First-principles data

[r2SCAN] TiV2Ge3Sb3 [P4/nmm]: net magnetic moment = 0.29 μB/formula unit
[r2SCAN+U] BaFe2TiO6 [P3m1] (remark: the magnetic order is undecided): magnetic moment = 2.5 μB/formula unit
[r2SCAN] double perovskite NaLa2RuO6: net magnetic moment = 0.00 μB per formula unit
[r2SCAN] Zr5Ge2 [C2/c]: magnetic moment per formula unit = 0.00 μB